formula & space group & system & method & median free path (heat carriers) [nm] & median speed (heat carriers) [km/s] & median lifetime (heat carriers) [ps] \\
\hline
bismuth magnesium ruthenium oxide BiMgRuO$_6$ & P-31c, No. 163 & at a temperature of 300 K & r²SCAN & 31 & 2.7 & 11 \\
BiMnO$_5$P & P-1, No. 2 & at a temperature of 300 K & r2SCAN+U & 38 & 2.3 & 13 \\
Na2ZnPt2O6 & C2/m & at 300 K & r²SCAN & 28 & 3.0 & 9.1 \\
MnFeTi(PO4)3 & R3c & at 300 K & r2SCAN+U & 34 & 3.9 & 6.5 \\
Sr3Al2P4 & C2/c & at 300 K & r²SCAN & 60 & 3.0 & 17 \\
FeAs2O6 & C2/m & at 600 K & r2SCAN+U & 17 & 3.8 & 4.2 \\
beryllium zinc tin arsenide BeZnSn$_2$As$_4$ & I-4, No. 82 & at a temperature of 600 K & r²SCAN & 93 & 2.2 & 36 \\
lanthanum palladium oxide La$_3$PdO$_6$ & R-3, No. 148 & at a temperature of 600 K & r²SCAN & 29 & 2.7 & 8.8 \\
strontium technetium oxide SrTcO$_3$ & Pnma, No. 62 & at a temperature of 300 K & r²SCAN & 12 & 3.3 & 4.5 \\
TiGeTe$_6$ & C2/m, No. 12 & at a temperature of 300 K & r2SCAN+rVV10 & 25 & 1.4 & 14 \\
Zn4TeSe2S & I-42m & at 300 K & r²SCAN & 180 & 2.2 & 69 \\
yttrium aluminum sulfide YAlS$_3$ & Pnma, No. 62 & at a temperature of 600 K & r²SCAN & 5.5 & 2.8 & 1.9 \\
Mn$_2$PS$_6$ & P-31m, No. 162 & at a temperature of 600 K & r2SCAN+rVV10 & 30 & 3.7 & 7.2 \\
Ba$_2$SeS & R-3m, No. 166 & at a temperature of 600 K & r2SCAN+rVV10 & 16 & 1.9 & 8.2 \\
strontium manganese titanium oxide Sr$_4$MnTiO$_8$ & Cmmm, No. 65 & at a temperature of 600 K & r2SCAN+U & 18 & 3.7 & 5.0 \\
γ-MnO2 & C2/m & at 600 K & r2SCAN+U & 34 & 4.4 & 7.2 \\